Compound	Space group	System	Theory	Result
Fe5Ti3O12	P1	-	r2SCAN+U	elastic tensor component C44 88.3 GPa; elastic tensor component C55 85.8 GPa; elastic tensor component C66 56.2 GPa; elastic tensor component C14 7.7 GPa; elastic tensor component C15 -4.0 GPa; elastic tensor component C16 0.1 GPa
Na3NbS4(010) surface	Fdd2	outermost layer S, subsurface NaS3, from the bulk band edges	DFT (r2SCAN)	surface electron affinity (EA) 4.0 eV
VSiF6	R-3	-	r2SCAN with spin–orbit coupling	orbital moment per V atom (M ∥ c) -0.028 μB; orbital moment μ_L of V for spins parallel to the a axis -0.028 μB
NaTlF4	P3121	-	DFT (r2SCAN)	maximum polar-mode LO frequency ω_LO 467 cm-1
Cd2MnBr6	P-31m	-	r2SCAN+U+rVV10	Weiss temperature θ_W -3.9 K
CsRh5S8	C2/m	-	DFT (r2SCAN)	E_hull 0.0 meV atom⁻¹; energy of cohesion 4.39 eV per atom; ρ 5.60 g/cm^3
PtAu2Zn	P4mm	-	DFT (r2SCAN)	5d-projected local density of states at the Fermi level per eV per platinum atom 0.30; 5d-projected local density of states at the Fermi level per eV per gold atom 0.085; 3d-projected local density of states at the Fermi level per eV per zinc atom 0.008
Pb2PdBr6	P21/c	absolute temperature 300 K	r2SCAN+rVV10	median MFP of heat-carrying phonons 12 nm; median velocity of the phonons responsible for heat conduction 1.3 km/s; median heat-carrier lifetime 8.4 ps